1. fluorite-type ScH2 (Fm-3m): PET-OMat-S (machine-learned potential) conventional cell volume 109.3 Å³, number of formula units Z 4
2. Cu2OF2 (Fddd): r2SCAN+U+rVV10 conventional cell volume (40 atoms) 559.2 Å³
3. MgSb4O8 (P-1): r2SCAN+D3(BJ) conventional cell volume (13 atoms) 182.2 Å³
4. Ba4CuO5 (Cmcm): r2SCAN conventional cell volume (40 atoms) 774.8 Å³
5. InSi18As6 (P1): r2SCAN conventional cell volume 531.5 Å³, number of atoms in the cell 25, volume per atom 21.26 Å³
6. BiPaO4 (I41/amd): r2SCAN conventional cell volume 327.8 Å³, number of atoms in the cell 24, volume per atom 13.66 Å³
7. In2Al2O3S3 (R3): MACE-MPA-0 (machine-learned potential) conventional cell volume (hexagonal axes, 30 atoms) 438.4 Å³
8. Zr4Se7S (R3m): PET-OMAD-S (machine-learned potential) conventional cell volume (hexagonal axes, 36 atoms) 883.0 Å³, volume per atom 24.53 Å³
9. Li2Si2O5 (Ccc2): PBE conventional cell volume 420.5 Å³, number of formula units Z 4, volume per atom 11.68 Å³
10. Ti2P (P-62m): PET-OMat-S (machine-learned potential) conventional cell volume (9 atoms) 132.9 Å³, volume per atom 14.76 Å³
11. PtNiCu2Al6 (P3m1): PBEsol conventional cell volume 147.3 Å³, number of formula units Z 1
12. Ni: ADP (force field) conventional cell volume 43.61 Å³, number of atoms in the cell 4
13. SrLaCuO4 (Cmmm): r2SCAN conventional cell volume (Z = 4) 369.0 Å³
14. ScCrTeO6 (P-31c): r2SCAN+U conventional cell volume (18 atoms) 201.4 Å³, volume per atom 11.19 Å³
15. NbCuSe2 (P63mc): PET-OMat-S (machine-learned potential) conventional cell volume 153.5 Å³, number of atoms in the cell 8
16. Rb4Bi5Se10 (C2/m): r2SCAN+rVV10 conventional cell volume (38 atoms) 1243 Å³
17. YHg (Pm-3m): PET-OMat-S (machine-learned potential) conventional cell volume (Z = 1) 51.70 Å³, volume per atom 25.85 Å³
18. NiIrGaGe (R3): r2SCAN conventional cell volume (hexagonal axes) 652.8 Å³, number of atoms in the cell 48
19. Y2NbBe4S (R3m): r2SCAN conventional cell volume (hexagonal axes) 383.5 Å³, number of atoms in the cell 24
20. Cd3Mn5Cl16 (Cm): r2SCAN+U conventional cell volume (Z = 2) 1165 Å³
21. HfZrW2Si2 (Fmm2): HSE06 conventional cell volume 387.0 Å³, number of formula units Z 4
22. Nb4AlC3 MAX phase: PBE conventional cell volume (16 atoms) 208.2 Å³
23. YPdGa2 (Cmcm): r2SCAN+D3(BJ) conventional cell volume (Z = 4) 288.2 Å³
24. Sn4S3Se5 (Cm): rev-vdW-DF2 conventional cell volume 601.5 Å³, number of atoms in the cell 24